* Ga0.875V0.125N (P63mc), randomly mixed alloy: r²SCAN formation energy -0.66 eV per atom
* AuAlO2 (Pna21): r²SCAN formation energy -1.87 eV per atom
* Ga4As2O9 (Pbam): r2SCAN+rVV10 formation energy -1.85 eV per atom
* Zr3Ti3MnCo2Pd3 (Cmm2): BEEF-vdW formation energy -0.43 eV per atom